Computed values

When monoclinic zirconium oxide is calculated with LDA, the unit-cell volume is 136.6 Å³ and the number of atoms in the cell is 12.
We ran rigid-ion Morse (force field) on tetragonal MgSrO2 [P4/nmm, no. 129] and found that its unit-cell volume is 112.9 Å³ and its number of formula units Z is 2.
When cubic AlAu2Hf [Fm-3m, no. 225] is calculated with SCAN, the unit-cell volume is 274.7 Å³ and the number of atoms in the cell is 16.
When tetragonal Pt9Rh2Ru [P4/mmm, no. 123] is calculated with r²SCAN, the unit-cell volume is 179.4 Å³, the number of formula units Z is 1 and the volume per atom is 14.95 Å³.
We ran r²SCAN on tetragonal BiZn2Au2 [I4/mmm, no. 139] and found that its unit-cell volume is 195.4 Å³ and its number of atoms in the cell is 10.
When monoclinic NiCo3Ir [Cm, no. 8] is calculated with HSE, the unit-cell volume (Z = 2) is 126.2 Å³.
We ran CHGNet 0.3.0 (machine-learned potential) on Pb4SeTe3 [R-3m] and found that its unit-cell volume (hexagonal axes, 24 atoms) is 819.4 Å³.
When hexagonal AlNbTiC [P-6m2, no. 187] is calculated with GGA-PBE, the unit-cell volume (Z = 2) is 114.0 Å³.
We ran GGA-PBEsol on triclinic Lu3La5Si8O28 [P1, no. 1] and found that its unit-cell volume is 566.8 Å³ and its number of formula units Z is 1.
When CuAu-ordered Ga2AsSb [P-4m2] is calculated with GGA-PBE, the unit-cell volume is 107.6 Å³, the number of formula units Z is 1 and the volume per atom is 26.91 Å³.
We ran r²SCAN on monoclinic Nb2Sn4Hf2O13 [P2_1, no. 4] and found that its unit-cell volume is 628.7 Å³, its number of formula units Z is 2 and its volume per atom is 14.97 Å³.
When hexagonal Zn2BeSeTe2 [P6_3mc, no. 186] is calculated with PBE0, the unit-cell volume (12 atoms) is 297.0 Å³.
We ran r²SCAN on Hf5C4N [C2/m] and found that its unit-cell volume is 246.6 Å³ and its number of atoms in the cell is 20.
When orthorhombic FeC4O4 [Ibam, no. 72] is calculated with rVV10, the unit-cell volume (Z = 4) is 510.7 Å³.
We ran r2SCAN+rVV10 on CsSrCl3 [Pnma] and found that its unit-cell volume (20 atoms) is 693.2 Å³ and its volume per atom is 34.66 Å³.
When tetragonal NbPSe [P4/nmm, no. 129] is calculated with HSE, the unit-cell volume (6 atoms) is 112.6 Å³.
When RbNaMgO2 [C2/c] is calculated with LDA, the unit-cell volume is 304.0 Å³, the number of formula units Z is 4 and the volume per atom is 15.20 Å³.
When monoclinic HgAgBr3 [Cc, no. 9] is calculated with r2SCAN+rVV10, the unit-cell volume (Z = 4) is 596.2 Å³.
When arsenopyrite-type FeAsTe is calculated with SevenNet-l3i5 (machine-learned potential), the unit-cell volume is 220.2 Å³ and the number of formula units Z is 4.
When trigonal VTaCN [P-3m1, no. 164] is calculated with GAM, the unit-cell volume (Z = 2) is 81.01 Å³.
We ran GGA-PBE on cubic Ag3SbO4 [P-43n, no. 218] and found that its unit-cell volume is 255.6 Å³ and its number of atoms in the cell is 16.
We ran HSE06+D3(BJ) on C3H3BrN2S3 [P21/m] and found that its unit-cell volume (Z = 2) is 389.7 Å³ and its volume per atom is 16.24 Å³.
When tetragonal In3Fe [P4_2/mnm, no. 136] is calculated with HSE (remark: doubtful: a missing or small moment may come from starting with too little spin, or none), the unit-cell volume is 329.6 Å³ and the number of formula units Z is 4.
We ran revPBE+D3(BJ) on tetragonal SnCuO2 [P4mm, no. 99] and found that its unit-cell volume (Z = 1) is 59.04 Å³.